DFT results

* Ag2TcCl4F2 [C2/m]: r2SCAN+rVV10 volume 18.3 Å³ per atom
* GaPSe3Te [P1]: r2SCAN volume 28.8 Å³ per atom